{"formula": "Li₂RhGa", "sg": "F4̄3m, #216", "xc": "r2SCAN", "reflectance at a wavelength of 450 nm [%]": 59, "reflectance at a wavelength of 550 nm [%]": 65, "reflectance at a wavelength of 633 nm [%]": 67, "reflectance at a wavelength of 650 nm [%]": 67}
{"formula": "MgTiCo₂", "sg": "P4/mmm, #123", "xc": "r2SCAN", "reflectance at a wavelength of 450 nm [%]": 51, "reflectance at a wavelength of 550 nm [%]": 56, "reflectance at a wavelength of 633 nm [%]": 57, "reflectance at a wavelength of 650 nm [%]": 58}
{"formula": "Sc₂Ru₅GaB₂", "sg": "P4/mbm, #127", "xc": "r2SCAN", "reflectance at a wavelength of 450 nm [%]": 42, "reflectance at a wavelength of 550 nm [%]": 37, "reflectance at a wavelength of 633 nm [%]": 48, "reflectance at a wavelength of 650 nm [%]": 49}
{"formula": "CaCoSi3", "sg": "Cmmm", "xc": "r2SCAN", "reflectance at a wavelength of 450 nm [%]": 43, "reflectance at a wavelength of 550 nm [%]": 36, "reflectance at a wavelength of 633 nm [%]": 37, "reflectance at a wavelength of 650 nm [%]": 39}
{"formula": "HfTi₂B₆", "sg": "P6/mmm, #191", "xc": "r2SCAN", "reflectance at a wavelength of 450 nm [%]": 49, "reflectance at a wavelength of 550 nm [%]": 55, "reflectance at a wavelength of 633 nm [%]": 56, "reflectance at a wavelength of 650 nm [%]": 56}
{"formula": "Y₂SnGe₂", "sg": "P4/mbm, #127", "xc": "r2SCAN", "reflectance at a wavelength of 450 nm [%]": 50, "reflectance at a wavelength of 550 nm [%]": 52, "reflectance at a wavelength of 633 nm [%]": 59, "reflectance at a wavelength of 650 nm [%]": 60}
{"formula": "FePd₄", "sg": "I4/m, #87", "xc": "r2SCAN", "reflectance at a wavelength of 450 nm [%]": 66, "reflectance at a wavelength of 550 nm [%]": 69, "reflectance at a wavelength of 633 nm [%]": 71, "reflectance at a wavelength of 650 nm [%]": 71}
{"formula": "HfRuSn", "sg": "P-62m", "xc": "r2SCAN", "reflectance at a wavelength of 450 nm [%]": 51, "reflectance at a wavelength of 550 nm [%]": 53, "reflectance at a wavelength of 633 nm [%]": 49, "reflectance at a wavelength of 650 nm [%]": 49}
{"formula": "WPt", "sg": "Pmma, #51", "xc": "r2SCAN", "reflectance at a wavelength of 450 nm [%]": 52, "reflectance at a wavelength of 550 nm [%]": 52, "reflectance at a wavelength of 633 nm [%]": 55, "reflectance at a wavelength of 650 nm [%]": 56}
{"formula": "Y₅MgRh₆", "sg": "Immm, #71", "xc": "r2SCAN", "reflectance at a wavelength of 450 nm [%]": 32, "reflectance at a wavelength of 550 nm [%]": 47, "reflectance at a wavelength of 633 nm [%]": 56, "reflectance at a wavelength of 650 nm [%]": 57}
{"formula": "LaZn₅Al₇", "sg": "Imm2, #44", "xc": "r2SCAN", "reflectance at a wavelength of 450 nm [%]": 77, "reflectance at a wavelength of 550 nm [%]": 80, "reflectance at a wavelength of 633 nm [%]": 82, "reflectance at a wavelength of 650 nm [%]": 82}
{"formula": "Mg3In12Sn", "sg": "P4/mmm", "xc": "r2SCAN", "reflectance at a wavelength of 450 nm [%]": 90, "reflectance at a wavelength of 550 nm [%]": 91, "reflectance at a wavelength of 633 nm [%]": 91, "reflectance at a wavelength of 650 nm [%]": 91}
{"formula": "NbZnGa", "sg": "Amm2, #38", "xc": "r2SCAN", "reflectance at a wavelength of 450 nm [%]": 49, "reflectance at a wavelength of 550 nm [%]": 56, "reflectance at a wavelength of 633 nm [%]": 53, "reflectance at a wavelength of 650 nm [%]": 52}
{"formula": "La₂Ni₄SbAs₃", "sg": "P4̄m2, #115", "xc": "r2SCAN", "reflectance at a wavelength of 450 nm [%]": 42, "reflectance at a wavelength of 550 nm [%]": 47, "reflectance at a wavelength of 633 nm [%]": 46, "reflectance at a wavelength of 650 nm [%]": 46}
{"formula": "CaIr₂Ga₂", "sg": "I4/mmm, #139", "xc": "r2SCAN", "reflectance at a wavelength of 450 nm [%]": 49, "reflectance at a wavelength of 550 nm [%]": 45, "reflectance at a wavelength of 633 nm [%]": 55, "reflectance at a wavelength of 650 nm [%]": 56}
{"formula": "Y2Au4Zn", "sg": "C2/m", "xc": "r2SCAN", "reflectance at a wavelength of 450 nm [%]": 46, "reflectance at a wavelength of 550 nm [%]": 54, "reflectance at a wavelength of 633 nm [%]": 54, "reflectance at a wavelength of 650 nm [%]": 53}